First-principles data

Q: What does r2SCAN+rVV10 give for amorphous Si₀.₆₅N₀.₃O₀.₀₅ (2.504 g/cm3) (remark: a learned potential made the glass)?
A: The specific heat capacity in the harmonic approximation at 500 K is 0.902 J g⁻¹ K⁻¹ and the specific heat capacity in the harmonic approximation at 600 K is 0.947 J g⁻¹ K⁻¹.

Q: What does r2SCAN+rVV10 give for amorphous Al₀.₈₇Ti₀.₁₃Ox (remark: a learned potential made the glass)?
A: The specific heat capacity in the harmonic approximation at 500 K is 0.978 J g⁻¹ K⁻¹ and the specific heat capacity in the harmonic approximation at 600 K is 1.03 J g⁻¹ K⁻¹.

Q: What does r2SCAN+rVV10 give for amorphous Hf52Si32La16 oxynitride with 20% N (remark: a learned potential made the glass)?
A: The specific heat capacity in the harmonic approximation at 500 K is 0.390 J g⁻¹ K⁻¹ and the specific heat capacity in the harmonic approximation at 600 K is 0.406 J g⁻¹ K⁻¹.

Q: What does r2SCAN+rVV10 give for amorphous silicon aluminum oxynitride (Si₀.₇Al₀.₃O₁.₄₆₃N₀.₂₅₈) (remark: a learned potential made the glass)?
A: The specific heat capacity in the harmonic approximation at 500 K is 0.980 J g⁻¹ K⁻¹ and the specific heat capacity in the harmonic approximation at 600 K is 1.04 J g⁻¹ K⁻¹.

Q: What does DFT-r2SCAN give for amorphous Zr₀.₅₈N₀.₃₄Pd₀.₀₈ (remark: a learned potential made the glass; some cells are partly ordered)?
A: The specific heat capacity in the harmonic approximation at 100 K is 0.174 J g⁻¹ K⁻¹, the specific heat capacity in the harmonic approximation at 150 K is 0.237 J g⁻¹ K⁻¹, the specific heat capacity in the harmonic approximation at 200 K is 0.278 J g⁻¹ K⁻¹, the specific heat capacity in the harmonic approximation at 250 K is 0.305 J g⁻¹ K⁻¹, the specific heat capacity in the harmonic approximation at room temperature is 0.323 J g⁻¹ K⁻¹ and the specific heat capacity in the harmonic approximation at 400 K is 0.344 J g⁻¹ K⁻¹.

Task: estimate the r2SCAN+rVV10 result for amorphous Al51Y28Si21 oxide (remark: a learned potential made the glass).
Answer: specific heat capacity in the harmonic approximation at 100 K 0.216 J g⁻¹ K⁻¹, specific heat capacity in the harmonic approximation at 150 K 0.349 J g⁻¹ K⁻¹, specific heat capacity in the harmonic approximation at 200 K 0.460 J g⁻¹ K⁻¹, specific heat capacity in the harmonic approximation at 250 K 0.549 J g⁻¹ K⁻¹, specific heat capacity in the harmonic approximation at room temperature 0.619 J g⁻¹ K⁻¹ and specific heat capacity in the harmonic approximation at 400 K 0.717 J g⁻¹ K⁻¹

Task: estimate the r2SCAN+rVV10 result for amorphous silicon-tellurium-sulfur (10 at.% Si, 50 at.% Te and 40 at.% S) (remark: a learned potential made the glass).
Answer: specific heat capacity in the harmonic approximation at 100 K 0.206 J g⁻¹ K⁻¹, specific heat capacity in the harmonic approximation at 150 K 0.243 J g⁻¹ K⁻¹, specific heat capacity in the harmonic approximation at 200 K 0.264 J g⁻¹ K⁻¹, specific heat capacity in the harmonic approximation at 250 K 0.278 J g⁻¹ K⁻¹, specific heat capacity in the harmonic approximation at room temperature 0.287 J g⁻¹ K⁻¹ and specific heat capacity in the harmonic approximation at 400 K 0.298 J g⁻¹ K⁻¹

Task: estimate the r2SCAN+rVV10 result for amorphous Y₀.₃₉Hf₀.₃₁Zr₀.₃O₁.₈ (remark: a learned potential made the glass).
Answer: specific heat capacity in the harmonic approximation at 500 K 0.433 J g⁻¹ K⁻¹ and specific heat capacity in the harmonic approximation at 600 K 0.446 J g⁻¹ K⁻¹

Q: What does r2SCAN+rVV10 give for amorphous Sn₀.₅₆Mg₀.₂₃Zn₀.₁₆W₀.₀₅O₁.₆₆ (remark: a learned potential made the glass)?
A: The specific heat capacity in the harmonic approximation at 100 K is 0.174 J g⁻¹ K⁻¹, the specific heat capacity in the harmonic approximation at 150 K is 0.263 J g⁻¹ K⁻¹, the specific heat capacity in the harmonic approximation at 200 K is 0.333 J g⁻¹ K⁻¹, the specific heat capacity in the harmonic approximation at 250 K is 0.385 J g⁻¹ K⁻¹, the specific heat capacity in the harmonic approximation at room temperature is 0.424 J g⁻¹ K⁻¹ and the specific heat capacity in the harmonic approximation at 400 K is 0.473 J g⁻¹ K⁻¹.

Task: estimate the r2SCAN+rVV10 result for amorphous Se₀.₆₆Sb₀.₂₄Ge₀.₁ (remark: a learned potential made the glass).
Answer: specific heat capacity in the harmonic approximation at 100 K 0.206 J g⁻¹ K⁻¹, specific heat capacity in the harmonic approximation at 150 K 0.240 J g⁻¹ K⁻¹, specific heat capacity in the harmonic approximation at 200 K 0.256 J g⁻¹ K⁻¹, specific heat capacity in the harmonic approximation at 250 K 0.265 J g⁻¹ K⁻¹, specific heat capacity in the harmonic approximation at room temperature 0.269 J g⁻¹ K⁻¹ and specific heat capacity in the harmonic approximation at 400 K 0.275 J g⁻¹ K⁻¹

Q: What does DFT-r2SCAN give for amorphous Zr₀.₄₁Be₀.₂₃Ti₀.₁₄Cu₀.₁₂Ni₀.₁ (remark: a learned potential made the glass)?
A: The specific heat capacity in the harmonic approximation at 100 K is 0.229 J g⁻¹ K⁻¹, the specific heat capacity in the harmonic approximation at 150 K is 0.296 J g⁻¹ K⁻¹, the specific heat capacity in the harmonic approximation at 200 K is 0.334 J g⁻¹ K⁻¹, the specific heat capacity in the harmonic approximation at 250 K is 0.358 J g⁻¹ K⁻¹, the specific heat capacity in the harmonic approximation at room temperature is 0.373 J g⁻¹ K⁻¹ and the specific heat capacity in the harmonic approximation at 400 K is 0.391 J g⁻¹ K⁻¹.

Q: What does r2SCAN+rVV10 give for amorphous TaNbOx (Ta:Nb = 60:40) (remark: a learned potential made the glass)?
A: The specific heat capacity in the harmonic approximation at 100 K is 0.149 J g⁻¹ K⁻¹, the specific heat capacity in the harmonic approximation at 150 K is 0.221 J g⁻¹ K⁻¹, the specific heat capacity in the harmonic approximation at 200 K is 0.275 J g⁻¹ K⁻¹, the specific heat capacity in the harmonic approximation at 250 K is 0.316 J g⁻¹ K⁻¹, the specific heat capacity in the harmonic approximation at room temperature is 0.347 J g⁻¹ K⁻¹ and the specific heat capacity in the harmonic approximation at 400 K is 0.388 J g⁻¹ K⁻¹.